DFT results

formula	symmetry	case	method	result
Sc5GeSe5	C2/m	-	TM	electronic density of states near the Fermi level (within about 0.4 eV) 0.244 states/eV per atom
Ag6SnSb	P4/mmm	-	TPSS	electronic density of states near the Fermi level (within about 0.4 eV) 0.289 states/eV per atom
MgScCoNi3	R3m	-	LDA	electronic density of states near the Fermi level (within about 0.4 eV) 1.109 states/eV per atom; spin polarization near the Fermi level -25.10 %; largest atomic spin magnetic moment 0.669 μB
Zr4InGeN2	P-6m2	neutral Va(N), 32-atom cell	HSE06	electronic density of states near the Fermi level (within about 0.4 eV) 0.401 states/eV per atom
ordered ZrS0.5Se1.25Te0.25	P3m1	-	rVV10	electronic density of states near the Fermi level (within about 0.4 eV) 0.214 states/eV per atom
D023 titanium trialuminide	-	-	LDA	electronic density of states near the Fermi level (within about 0.4 eV) 0.364 states/eV per atom
W2Rh3Co3	P-6m2	-	PBEsol	electronic density of states near the Fermi level (within about 0.4 eV) 0.750 states/eV per atom; spin polarization near the Fermi level -4.19 %; largest atomic spin magnetic moment 0.550 μB
Sc5Pd4Zn	P4/mmm	neutral Va(Zn), 40-atom cell	r²SCAN	electronic density of states near the Fermi level (within about 0.4 eV) 0.681 states/eV per atom